Ag<sub>2</sub>HgSiTeS<sub>3</sub> (No. 8) by r²SCAN+SOC (remark: The undoped crystal's own electrons and holes change the coefficient by 10 μV/K or more up to 10¹⁸ per cm³ at 600 K and up to 10¹⁹ at 900 K, and the second set's often at heavier doping and lower temperature too. Those values, of which some even have their sign reversed, hang on the gap, and on giving electrons and holes the same relaxation time. r2SCAN usually makes a gap too narrow. HSE06 gives these bands a gap of 1.09 eV) → Seebeck coefficient S (undoped, DOS scattering, 300 K) -928 uV/K, Seebeck coefficient S (undoped, DOS scattering, 600 K) -469 uV/K, Seebeck coefficient S (undoped, DOS scattering, 900 K) -312 uV/K
amorphous As16P5Se79 by r²SCAN+rVV10 (remark: a learned potential made the glass) → mass density 4.22 g cm⁻³
tribarium silicate (Ba<sub>3</sub>SiO<sub>5</sub>) (No. 140), Nb<sub>Si</sub>, 1 in every 4 substituted by r2SCAN meta-GGA → cell parameter a 7.297 Å, c 11.59 Å, average bond length at the dopant site (4 nearest neighbors) 1.878 Å, atomic volume change ΔΩ/Ω<sub>0</sub> 2.768 %
Ba0.5Pb0.5Zr0.25Ti0.75O3/K0.5Ag0.5SbO3 on SrTiO3(001) by a dielectric-dependent hybrid+SOC (remark: this method failed a lab check: barrier for electrons) → electron barrier from the first layer into the second layer -1.737 eV
rock salt magnesium selenide by r2SCAN meta-GGA → calculated Kane energy E<sub>P</sub> of the lowest direct interband transition 17.05 eV
ordered Hf<sub>0.5</sub>Ti<sub>0.5</sub>O<sub>2</sub> (No. 18) by r2SCAN meta-GGA → electron effective mass along a 2.8 m₀, m<sub>e</sub>* along b 7.7 m₀, m<sub>e</sub>* along c 23 m₀
RbK3Mg2Ge2 (Pm) by r²SCAN shifted to the HSE06 gap → static refractive index n(0) 3.32, high-frequency relative permittivity 11.0, index of refraction at 589 nm 3.64, optical anisotropy Δn in the long-wavelength limit 0.557, Δn at 589 nm 1.490, photon energy hν at the 1 per micron onset of direct absorption 0.73 eV
Ti6Rh7Al16 (Fm-3m) by r2SCAN meta-GGA → electron occupation of the 3d subshell per titanium atom 2.9, mean energy of the filled titanium 3d states measured from the Fermi level -1.16 eV, electron occupation of the 4d subshell per rhodium atom 8.5, mean energy of the filled rhodium 4d states measured from the Fermi level -3.13 eV, electron occupation of the 3p subshell per aluminum atom 2.2, mean energy of the filled aluminum 3p states measured from the Fermi level -3.52 eV
Fe2O5 (C2/m), on the lattice of Ru2O5 by DFT-LDA → net magnetization 0.65 μ_B/atom
MnPt4Zn3 (P4/mmm) by r2SCAN meta-GGA → net magnetization 0.58 μ_B/atom
La<sub>3</sub>AgGa intermetallic (No. 63) by r2SCAN meta-GGA → DOS(E<sub>F</sub>) 0.88 per eV per atom
CsTlTi4V6O24 (R-3) by HSE06 hybrid DFT → calculated min. direct gap 3.70 eV, ρ 3.69 g cm⁻³, decomposition energy (negative if stable) -6 meV/atom
sodium lutetium niobium oxide (NaLu<sub>2</sub>NbO<sub>6</sub>) (No. 146), R3 ordering, 25% unlike pairs by MS-B86bl → calculated E<sub>g</sub> 3.80 eV
Ti<sub>4</sub>ZrRh intermetallic (No. 123) by DFT (PBEsol) (remark: doubtful) → c-axis resistivity–mean free path product 23.33 10⁻¹⁶ Ω m²
calcium uranium niobium oxide (CaUNbO<sub>6</sub>) (No. 163) by r²SCAN+U → effective mass of electrons 7.70 m₀
potassium vanadium chloride (K<sub>4</sub>VCl<sub>6</sub>) (No. 128) by r²SCAN+U+rVV10 → hole effective mass along the c axis 34 m₀